HSE06 run on Hf6AlGa2N3 in C2/m finished: cell volume (24 atoms) = 372.9 Å³, volume per atom = 15.54 Å³
HSE06 run on F8Li5Lu in I-4m2, #119 finished: cell volume (Z = 2) = 276.2 Å³
HSE12 run on NbTiZn2 in P4/mmm, #123 finished: cell volume (Z = 1) = 62.35 Å³
r2SCAN run on CrN2Ta in P6_3/mmc, #194 finished: cell volume (Z = 2) = 78.40 Å³
MACE-MPA-0 (machine-learned potential) run on Cs2Rh2SeS3 in Cm finished: cell volume (16 atoms) = 381.5 Å³, volume per atom = 23.84 Å³
r2SCAN run on ordered In0.2Ga0.8P in R3m, #160 finished: cell volume (hexagonal axes, 30 atoms) = 639.5 Å³, volume per atom = 21.32 Å³
r2SCAN run on AsMoP in C2/m, #12 finished: cell volume = 188.7 Å³, number of formula units Z = 4
r2SCAN run on C3Si in Cm, #8 finished: cell volume = 135.3 Å³, number of formula units Z = 4, volume per atom = 8.455 Å³
PET-OMat-S (machine-learned potential) run on chromium titanium aluminum carbide (TiCr2AlC2) in P6_3/mmc, #194 finished: cell volume = 131.6 Å³, number of formula units Z = 2
PET-OMat-S (machine-learned potential) run on CaSe2Y in R-3m, #166 finished: cell volume (hexagonal axes) = 299.7 Å³, number of formula units Z = 3
r2SCAN run on GaN4 in C2/m, #12 finished: cell volume (10 atoms) = 94.54 Å³
r2SCAN run on CuNi2Se6 in P21/c finished: cell volume = 665.6 Å³, number of formula units Z = 4
PBE run on Ge2NbSi2Ti in C2, #5 finished: cell volume (Z = 2) = 184.3 Å³
PET-MAD-S 1.6+D3(BJ) (machine-learned potential) run on Mo3S5Se3W in Cm, #8 finished: cell volume = 452.1 Å³, number of formula units Z = 2
PBEsol run on NbVNi6 in P-6m2 finished: cell volume = 90.87 Å³, number of formula units Z = 1, volume per atom = 11.36 Å³
PBEsol run on MnNi in P-6m2, #187 (remark: doubtful) finished: cell volume (Z = 1) = 20.54 Å³
HSE06 run on Ag3Ba3Bi2Sb in P-6m2, #187 finished: cell volume = 298.5 Å³, number of atoms in the cell = 9, volume per atom = 33.17 Å³
r2SCAN run on CsGaSe2-mC64 in C2/c finished: cell volume (64 atoms) = 2075 Å³
GFN1-xTB (tight binding) run on SiGeC2 in P3m1 finished: cell volume = 188.6 Å³, number of atoms in the cell = 16
r²SCAN+D3(BJ) run on HfSe4Te in P2/m, #10 finished: cell volume = 160.4 Å³, number of atoms in the cell = 6, volume per atom = 26.74 Å³
rVV10 run on H4KNS4W in I-4, #82 finished: cell volume (22 atoms) = 430.1 Å³, volume per atom = 19.55 Å³
r2SCAN run on BaCaCuF6 in Imma, #74 finished: cell volume = 528.1 Å³, number of formula units Z = 4
LDA run on Ge3S4Te2 in P3m1 finished: cell volume = 188.1 Å³, number of formula units Z = 1
r²SCAN+D3(BJ) run on PtSSe in P2/m, #10 finished: cell volume (Z = 4) = 246.3 Å³
GFN1-xTB (tight binding) run on Al3As3In2P2 in R3m, #160 finished: cell volume (hexagonal axes) = 703.4 Å³, number of formula units Z = 3
r2SCAN run on AgF5Zn2 in Cmcm, #63 finished: cell volume = 411.6 Å³, number of atoms in the cell = 32
r2SCAN run on Al4GeS4 in Pa-3 finished: cell volume (72 atoms) = 1531 Å³, volume per atom = 21.27 Å³
HSEsol run on MgZnTeSe in Cc finished: cell volume = 433.4 Å³, number of formula units Z = 4
vdW-DF run on N2OTi2 in Cmc2_1, #36 finished: cell volume (Z = 4) = 339.3 Å³, volume per atom = 16.97 Å³
r²SCAN+rVV10 run on Pb2TiS4 in Pbam finished: cell volume (Z = 2) = 333.8 Å³
r2SCAN run on YPO2F2 in P-4m2 finished: cell volume = 74.95 Å³, number of atoms in the cell = 6
r2SCAN run on FeTiW2 in Fm-3m, #225 finished: cell volume (Z = 4) = 233.8 Å³